Within PET-OMAD-S (machine-learned potential), Hf3ZrMo8 [R3m] is found to have a volume of the unit cell (hexagonal axes) of 633.9 Å³ and a number of atoms in the cell of 36.
GeS [P63mc] was studied in DFT-PBE, where its volume of the unit cell (Z = 2) equals 103.0 Å³.
monoclinic W2AlGaS8 [Cm] was studied in PET-OMat-S (machine-learned potential), where its volume of the unit cell (24 atoms) equals 461.1 Å³.
Within SevenNet-0 (machine-learned potential), tetragonal CoPtAl2 [P4/mmm] is found to have a volume of the unit cell of 52.49 Å³, a number of formula units Z of 1 and a volume per atom of 13.12 Å³.
rhombohedral HfZrNiGa3 [R3m] was studied in DFT (r2SCAN), where its volume of the unit cell (hexagonal axes, 18 atoms) equals 286.2 Å³.
Within DFT (r2SCAN), cubic ScInF6 [Fm-3m] is found to have a volume of the unit cell (32 atoms) of 544.3 Å³.
Ba5LaBi3 [Fmmm] was studied in DFT-PBE, where its volume of the unit cell (Z = 8) equals 3162 Å³.
Within CHGNet 0.3.0 (machine-learned potential), Nb2Cu [I4/mcm] is found to have a volume of the unit cell (Z = 4) of 195.0 Å³.
monoclinic MnTa3N4 [P2/c] was studied in DFT (r2SCAN), where its volume of the unit cell (Z = 4) equals 340.2 Å³ and its volume per atom equals 10.63 Å³.
Within r2SCAN+U, monoclinic Cs3Co2O5 [P2_1] is found to have a volume of the unit cell of 403.8 Å³, a number of formula units Z of 2 and a volume per atom of 20.19 Å³.
tetragonal CaSnTe2 [P4/mmm] was studied in r2SCAN+rVV10, where its volume of the unit cell equals 128.2 Å³, its number of formula units Z equals 1 and its volume per atom equals 32.04 Å³.
Within DFT-PBEsol, monoclinic ScInW2N6 [Pm] is found to have a volume of the unit cell (10 atoms) of 140.3 Å³.
cubic SiS2 [Fd-3m] was studied in PET-MAD-S 1.6 (machine-learned potential), where its volume of the unit cell (24 atoms) equals 910.5 Å³.
Within r2SCAN+U, KV4O8(PO4)·4H2O [P2/c] is found to have a volume of the unit cell (60 atoms) of 666.6 Å³.
KZnSnTe3 [P21/m] was studied in r2SCAN+rVV10, where its volume of the unit cell equals 401.8 Å³, its number of formula units Z equals 2 and its volume per atom equals 33.48 Å³.
Within PET-OMat-S (machine-learned potential), Hf2Ti3MoSi4 [Pm] is found to have a volume of the unit cell of 160.5 Å³ and a number of atoms in the cell of 10.
HfReSe2Te2 [P-6m2] was studied in DFT (LDA), where its volume of the unit cell equals 141.5 Å³ and its number of formula units Z equals 1.
Within DFT-PBEsol, V3Ga [Cmmm] is found to have a volume of the unit cell (Z = 2) of 107.4 Å³ and a volume per atom of 13.42 Å³.
Within hybrid DFT (HSE06), rhombohedral CsSrCaO6Cl [R3] is found to have a volume of the unit cell (hexagonal axes, 30 atoms) of 459.9 Å³.
triclinic Cd4At7Cl [P1] was studied in hybrid DFT (HSE06), where its volume of the unit cell equals 574.4 Å³ and its number of atoms in the cell equals 12.
Sr2MnTeO6 [Fm-3m] was studied in DFT (r2SCAN) (remark: not the ground state), where its volume of the unit cell equals 520.0 Å³ and its number of formula units Z equals 4.
rocksalt KI was studied in AM05, where its volume of the unit cell equals 362.5 Å³ and its number of formula units Z equals 4.
tetragonal PbCaSn2O6 [P4/mmm] was studied in PBEsol+D3, where its volume of the unit cell (Z = 1) equals 130.9 Å³.
orthorhombic LaAgO3 [Ama2] was studied in revPBE0, where its volume of the unit cell equals 304.0 Å³ and its number of formula units Z equals 4.